Computed values

Ni13Au3 (Amm2) by DFT (r2SCAN) -> net moment 0.61 μB/atom
Pt<sub>3</sub>EuBa<sub>4</sub>O<sub>12</sub> (No. 12) by DFT (r2SCAN) -> net moment 0.25 μB/atom
CoRh<sub>5</sub> (No. 123), -3% uniaxial strain along [001] by MS1 -> net moment 0.00 μB/atom
Ge<sub>2</sub>As<sub>2</sub>Te<sub>5</sub> (No. 164) by r2SCAN+D4 -> net moment 0.00 μB/atom
Al<sub>2</sub>BeS<sub>4</sub> (No. 7) by r2SCANh -> net moment 0.00 μB/atom
Tl2CrF5 (P4/mmm) by r2SCAN+U -> net moment 0.00 μB/atom
In<sub>2</sub>BaTe<sub>2</sub>S<sub>2</sub> (No. 5) by r2SCAN+rVV10 -> net moment 0.00 μB/atom
Sn<sub>3</sub>Ti<sub>16</sub>CuO<sub>40</sub> (No. 1) by HSEsol (remark: the magnetic order is undecided) -> net moment 0.05 μB/atom
Ba2UCuO6 (I4/m) by PBEsol+SOC -> net moment 0.10 μB/atom
Ba2HgWO6 (I4/m) by DFT (r2SCAN) -> net moment 0.00 μB/atom
NdSbTe (No. 129) by r2SCAN+rVV10 (remark: 4f moments left out) -> net moment 0.00 μB/atom
Au<sub>4</sub>TiMg<sub>3</sub> (No. 47) by DFT (r2SCAN) -> net moment 0.00 μB/atom
Ga<sub>3</sub>Ni<sub>12</sub>W (No. 123) by DFT (r2SCAN) -> net moment 0.07 μB/atom
Al<sub>5</sub>Co<sub>2</sub>Mn (No. 139) by SOGGA -> net moment 0.23 μB/atom
Sn<sub>3</sub>La<sub>5</sub>Se (No. 193) by DFT (r2SCAN) -> net moment 0.11 μB/atom
Ta<sub>2</sub>FeZn<sub>2</sub>O<sub>8</sub> (No. 15) by r2SCAN+U -> net moment 0.00 μB/atom